Within PBEsol, Fe3Co3Pt2 (Fmmm) (remark: another spin order may be lower) is found to have a net moment per formula unit of 13.56 μB. Within HSE06, olivine-type cadmium orthogermanate (Pnma) is found to have a net moment per formula unit of 0.00 μB. Sr4PdCd3 (P4/mmm) was studied in r2SCAN+rVV10, where its net moment per formula unit equals 0.00 μB. Within r2SCAN, NaLi2VO4 (I-42m) is found to have a net moment per formula unit of 0.00 μB. BaMg2MnSe4 (Cmcm) was studied in r2SCAN+rVV10, where its net moment per formula unit equals 0.00 μB. uranium tetraboride (UB4) (P4/mbm) was studied in r2SCAN, where its net moment per formula unit equals 0.00 μB. BaMn2BiAs (I4mm) was studied in M06-SX (remark: not the ground state), where its net moment per formula unit equals 9.10 μB. Within r2SCAN, Sc2CuAgSn2 (P-4m2) is found to have a net moment per formula unit of 0.00 μB. PdHfO2 (R-3m) was studied in r2SCAN, where its net moment per formula unit equals 0.00 μB. Within r2SCAN+U, lithium iron(III) pyrophosphate (LiFeP2O7) (P-1) is found to have a net moment per formula unit of 0.00 μB. Within r2SCAN, NiPd6Sb2 (R-3m) is found to have a net moment per formula unit of 0.00 μB. Within r2SCAN, BeGeP2 (I-42d) is found to have a net moment per formula unit of 0.00 μB. Ag3B7O13Cl (F-43c) was studied in HSE06, where its net moment per formula unit equals 0.00 μB. Within HSE06, BiInO3 (Pna21) is found to have a net moment per formula unit of 0.00 μB. Within r2SCAN, ErNi2Ge2 (I4/mmm) (remark: 4f moments left out) is found to have a net moment per formula unit of 0.00 μB. Co2Ni2GeSi (P-6m2) was studied in PBE (remark: another spin order may be lower), where its net moment per formula unit equals 0.69 μB. Within r2SCAN, mercuric chromate (HgCrO4) (Pmn2_1) is found to have a net moment per formula unit of 0.00 μB. Within HSE06, LiInF4 (Pbcn) is found to have a net moment per formula unit of 0.00 μB. Li8TlPb2BiO12 (C2) was studied in r2SCAN, where its net moment per formula unit equals 0.00 μB. CsAl3Si (Pnma) was studied in r2SCAN, where its net moment per formula unit equals 0.00 μB. NiTi3Sb2(PO4)6 (R3) was studied in r2SCAN+U, where its net moment per formula unit equals 4.00 μB. Ge3As4O12 (R3) was studied in PBE, where its net moment per formula unit equals 0.00 μB. Within AM05, Co2Cu (I4/mmm) (remark: another spin order may be lower) is found to have a net moment per formula unit of 2.96 μB. Within r2SCAN, SrCaSn (Pnma) is found to have a net moment per formula unit of 0.00 μB. Within PBE, Cu3Mn (Pmmm) (remark: not the ground state) is found to have a net moment per formula unit of 3.73 μB. Na2AgPO4 (I-42m) was studied in r2SCAN, where its net moment per formula unit equals 0.00 μB. Within HSE06, Zn2GeSiP4 (I-4) is found to have a net moment per formula unit of 0.00 μB. Within r2SCAN, Fe3IrP2 (Pmc2_1) is found to have a net moment per formula unit of 0.00 μB. Within r2SCAN, Pd4Hg (I4/m) (remark: the magnetic order is undecided) is found to have a net moment per formula unit of 0.4 μB. Within r2SCAN, MgTi3Ta2C6 (C2/m) is found to have a net moment per formula unit of 0.00 μB. Cs2TeSeS (Cm) was studied in r2SCAN+rVV10, where its net moment per formula unit equals 0.00 μB. CrSnS2 (Cm) was studied in r2SCAN+rVV10, where its net moment per formula unit equals 0.00 μB.